Computed values

Task: estimate the DFT (PBEsol) result for Hg2AgBS4 [No. 82].
Answer: conventional cell volume (Z = 2) 323.6 Å³

Task: estimate the DFT (r2SCAN) result for Mg2H13B3 [No. 155].
Answer: conventional cell volume (hexagonal axes) 826.7 Å³ and number of atoms in the cell 54

Task: estimate the hybrid DFT (HSE06) result for GaInZn4Sr2Ge2 [No. 38].
Answer: conventional cell volume 429.2 Å³ and number of formula units Z 2

Q: What does DFT (PBE) give for YB2C2 [No. 55]?
A: The conventional cell volume (Z = 4) is 211.0 Å³.